Calculated properties

With r2SCAN+rVV10, we obtain for monoclinic Ag$_2$CdSnSe$_3$S (Pc, monoclinic) an atomic volume of 26.7 Å³ per atom. With r2SCAN+rVV10, we obtain for rhombohedral Rb$_4$PoS (R-3m, rhombohedral) an energy above the ground-state hull of 30 meV per atom, an atomisation energy per atom of 2.59 eV/atom, a D$_{calc}$ of 3.54 g/cm3 and a DFT+SOC formation energy of -1.085 eV/atom. With r2SCAN+rVV10, we obtain for Fm-3m MgO(100) on P-3m1 BaMg2P2(10-11) a work per unit area to separate the interface into two free surfaces of 0.510 J m⁻², a shortest film–substrate distance of 2.09 Å and an interfacial dipole of -0.132 eV. Calculations on amorphous Y28Zr27Hf24Al21 oxide with r2SCAN with HSE06's shift (remark: a learned potential made the glass) yield a theoretical band gap energy by the Tauc method of 5.372 eV and a refractive index at 633 nm of 2.009. With MACE-MPA-0 (machine-learned potential), we obtain for cubic Mg$_2$Sc$_6$O (Fm-3m, cubic) a G$_{VRH}$ of 31.41 GPa, a Young's modulus (Voigt–Reuss–Hill average) of 82.13 GPa, a c$_{11}$ of 86.48 GPa, a c$_{12}$ of 63.25 GPa, a c$_{44}$ of 59.53 GPa and a ν$_H$ of 0.307. Calculations on Tl on the Pb site (Tl$_\text{Pb}$) in litharge (lead(II) oxide) (in the growth limit that most favours this defect) with r2SCAN+rVV10 with HSE06 band edges (remark: further charges may be stable) yield a defect formation energy at mid-gap of 0.11 eV. With DFT-r2SCAN, we obtain for TaNiPt2 (I4/mmm) a C$_{11}$ of 372 GPa, a C$_{12}$ of 231 GPa, a C$_{13}$ of 217 GPa, a C$_{33}$ of 413 GPa, a C$_{44}$ of 142 GPa and a C$_{66}$ of 187 GPa. Calculations on orthorhombic Sr$_2$MgAs$_2$ (Cmc2$_1$, orthorhombic) with r2SCAN and r2SCAN+rVV10 yield a largest electro-optic tensor element r$_{ij}$ of 1.53 pm/V, a (n³r)_max of 29.9 pm/V and a largest electro-optic n³r normalised to the permittivity along the field of 2.18 pm/V. With DFT-HSE06, we obtain for monoclinic Cs$_5$IF$_4$ (C2/m, monoclinic) a theoretical energy gap of 4.49 eV. With DFT-r2SCAN, we obtain for tetragonal Ni$_6$CuAl (P4/mmm, tetragonal) a magnetic moment per atom of 0.36 Bohr magnetons per atom. With DFT-r2SCAN, we obtain for kappa-aluminum fluoride an energy above the ground-state hull of 15 meV per atom, an atomisation energy per atom of 5.41 eV/atom and a D$_{calc}$ of 2.94 g/cm3. In the lab, AlF3 (R-3c) shows a cohesive energy of 5.35 eV per atom (heats of formation) and a density of 3.197 g/cm³ (293 K). Calculations on a Cs vacancy (V$_\text{Cs}$) in monoclinic Cs$_3$Pr$_2$PmS$_6$ (C2/m, monoclinic) (4g site at (0, 0.33, 0), under growth conditions most favorable to the defect) with r2SCAN+rVV10 with HSE06 band edges (remark: further charges may be stable) yield a defect formation energy at the valence band maximum (q = 0) of 1.62 eV and a defect formation energy at the valence band maximum (q = -1) of 2.03 eV. Calculations on electrons in YMgInS4 (Imma) with HSE06 with spin–orbit coupling yield a (PF/τ)_max (300 K) of 1.9 ×10¹⁰ W/(m K² s), a (PF/τ)_max (600 K) of 5.1 ×10¹⁰ W/(m K² s) and a (PF/τ)_max (900 K) of 9.2 ×10¹⁰ W/(m K² s). Calculations on RbPtGa2 (R-3m) with r2SCAN+rVV10 yield a shear modulus G of 8 GPa and an E of 21 GPa. Calculations on orthorhombic W$_2$RuNi (Pmm2, orthorhombic) (+2% [001] uniaxial strain, lateral dimensions fixed) with PET-OMat-S (machine-learned potential) yield a minimum optical phonon frequency ω$_{min}$ at the Γ point (imaginary modes negative) of 33.84 cm⁻¹. With r2SCAN+rVV10, we obtain for PbNpO2(TeO3)2 (C2/m) an energy above the ground-state hull of 39 meV per atom, an atomisation energy per atom of 4.80 eV/atom, a D$_{calc}$ of 7.20 g/cm3 and a DFT+SOC formation energy of -1.790 eV/atom. Calculations on orthorhombic Na$_2$ZnSiO$_4$ (sodium zinc orthosilicate) (Pna2$_1$, orthorhombic) with DFT-r2SCAN (remark: signs depend on the cell's orientation) yield a r42 (electronic contribution) of 0.17 pm/V, a r23 (electronic contribution) of 0.17 pm/V, a r51 (electronic contribution) of -0.18 pm/V, a r13 (electronic contribution) of -0.18 pm/V and a r33 (electronic contribution) of -0.03 pm/V. Calculations on orthorhombic zinc germanium nitride with DFT-r2SCAN yield a longitudinal piezoelectric e constant maximised over direction of 0.66 C m⁻², a maximum longitudinal piezoelectric strain coefficient of 2.4 pC/N, a largest shear piezoelectric strain coefficient of 3.7 pC/N, a magnitude of the piezoelectric charge constant under hydrostatic pressure of 0.4 pC/N, a maximum longitudinal piezoelectric voltage coefficient of 25.3 mV m/N and a square of the maximum thickness-mode electromechanical coupling factor of 1.2 %. With DFT-r2SCAN, we obtain for orthorhombic MnIr$_3$ (Pmm2, orthorhombic) an electric field gradient V$_{zz}$ at Mn of 2.06 ×10²¹ V/m², a magnitude of C$_Q$(Mn) of 16.4 MHz and a highest nuclear quadrupole resonance frequency of manganese of 4.92 MHz. Calculations on Se on the As site (Se$_\text{As}$) in hexagonal SrCuAs (P6$_3$/mmc, hexagonal) with DFT-HSE06 (remark: further charges may be stable) yield a transition level ε(1+/0) measured from the VBM of 0.51 eV and a donor ionization energy (1+/0) of 0.03 eV. Calculations on K3Y2USe6 (C2/m) with r2SCAN+rVV10 yield a U-projected spin moment magnitude from a calculation with spin-orbit coupling of 2.56 Bohr magnetons and a total spin magnetic moment with spin-orbit coupling of 2.88 μB per formula unit. Calculations on orthorhombic Mg$_7$SiN$_6$ (Ibam, orthorhombic) with DFT-r2SCAN yield a κ$_{ph}$,a (300 K, r2SCAN BTE) of 8.95 W/mK, a r2SCAN lattice thermal conductivity κ$_L$ in the b direction at 300 K from the phonon Boltzmann equation of 9.09 W/mK, a c-axis lattice thermal conductivity at 300 K from the Boltzmann transport equation with r2SCAN of 7.31 W/mK, a phonon MFP at 50% of cumulative κ$_L$ at 300 K from the Boltzmann transport equation with r2SCAN of 54.8 nm, a r2SCAN-BTE orientationally averaged lattice thermal conductivity at 300 K in the isotopically pure limit of 8.55 W/mK and a four-phonon scattering fraction for heat-carrying modes at 300 K from the Boltzmann transport equation with r2SCAN of 7.6 %. With r2SCAN+rVV10 with HSE06 band edges, we obtain for a Te vacancy (V$_\text{Te}$) in orthorhombic ZnBeTe$_2$ (Pmn2$_1$, orthorhombic) (Wyckoff site 2a, x = 0, y = 0.86, z = 0.23) (remark: further charges may be stable) a zero-phonon transition energy for hole capture by the q = -2 defect of 1.50 eV, a Franck–Condon shift for hole capture at charge -2 of 0.42 eV, an average phonon energy for hole capture in charge state -2 of 23 meV, a classical nonradiative hole-trapping barrier (defect charge -2 before capture) of 0.69 eV, a PL peak position for radiative hole capture by the -2 charge state of 1.08 eV and a luminescence band width at 300 K for capture of a hole by the defect with charge -2 of 0.36 eV. With DFT-r2SCAN, we obtain for monoclinic Sc$_6$Sb$_5$As (C2/m, monoclinic) a maximum ρλ over the transport axes of 51.8 ×10⁻¹⁶ Ω m². With DFT-r2SCAN, we obtain for the (110) surface of MnCo5Al4 (P4/mmm) (ending in MnCo5Al4 over MnCo5Al4) a tensile surface stress τ averaged over in-plane directions of 1.4 N/m. Calculations on Ru-99 Moessbauer spectrometry of tetragonal Zr$_3$MnRu$_2$ (P4/mmm, tetragonal) with DFT-r2SCAN yield a Ru isomer shift δ (vs. Ru metal) of -0.03 mm/s, a quadrupole coupling eQV_zz at the Ru site of 0.04 mm/s, an electric field gradient V$_{zz}$ at Ru of 0.56 ×10²¹ V/m² and an EFG asymmetry parameter η at the Ru site of 0.00. With r2SCAN+U, we obtain for monoclinic YMnTeO$_6$ (C2/c, monoclinic) a D$_{calc}$ of 5.44 g/cm3 and an energy above the lowest-energy combination of other phases of -4 meV per atom. Calculations on the (2 0 1) surface of monoclinic Mg$_4$MnO$_5$ (C2/m, monoclinic) (top layer a half-occupied layer of O, then Mg and O, from the bulk band edges) with DFT-HSE06 yield a surface ionization potential of 4.73 eV. Calculations on monoclinic KInP (C2/m, monoclinic) with G0W0 from r2SCAN (with r2SCAN's spin-orbit coupling added) yield a theoretical minimum direct band gap (G0W0+SOC) of 1.66 eV and a theoretical offset of the smallest direct gap above the band gap in G0W0 with SOC of 0.31 eV. With r2SCAN+rVV10 shifted to the HSE06 gap, we obtain for Ag2SiTe3 (Cmc21) a long-wavelength limit of the optical refractive index n$_∞$ of 3.10, an electronic dielectric constant of 9.62, a refractive index at 589 nm of 3.33, an optical anisotropy Δn in the long-wavelength limit of 0.197, a birefringence at 589 nm of 0.665 and an E$_{onset}$ (direct absorption, α = 1/μm) of 1.40 eV. With r2SCAN with spin–orbit coupling, we obtain for n-type carriers in monoclinic CsAuCl$_4$ (cesium tetrachloroaurate) (C2/c, monoclinic) a S at carrier concentration 1e+18 cm⁻³ and T = 900 K of -765 μV K⁻¹, a S at carrier concentration 1e+19 cm⁻³ and T = 900 K of -567 μV K⁻¹, a S at carrier concentration 1e+20 cm⁻³ and T = 900 K of -368 μV K⁻¹ and a S at carrier concentration 1e+21 cm⁻³ and T = 900 K of -166 μV K⁻¹. With DFT-r2SCAN, we obtain for Ce2PuSb2N2 (C2/m) an energy separation to the next valence band of the same spin of 0.01 eV.